Calculated properties

At the HSE06 level, barium ditelluride [I4/mcm, No. 140] shows a conventional cell volume (Z = 4) of 469.1 Å³.